Computed values

Boltzmann equation in r2SCAN+U predicts that CaLaCrTiO6 (Pc) (remark: without scattering by spins) has a ratio of κph along the most conductive direction to that along the least conductive (600 K, Boltzmann equation, r²SCAN+U) of 1.04, a r2SCAN+U BTE phonon thermal conductivity κph in the direction of poorest heat conduction at 600 K of 2.72 W/(m·K) and a κl,avg at T = 600 K from r²SCAN+U of 2.77 W/(m·K).